First-principles data

Compound; Space group; Functional; Result
Cu6Si2N; Fm-3m; PET-OMAD-S (machine-learned potential); "unit cell volume 416.4 Å³; number of formula units Z 4"
KNaSb2S4; C2; r²SCAN+rVV10; "unit cell volume 421.0 Å³; number of formula units Z 2"
U3Co7B2; P63/mmc; r2SCAN; "unit cell volume 294.2 Å³; number of atoms in the cell 24"
Ca2IrB; R3m; r²SCAN+rVV10; "unit cell volume (hexagonal axes, Z = 3) 268.2 Å³; volume per atom 22.35 Å³"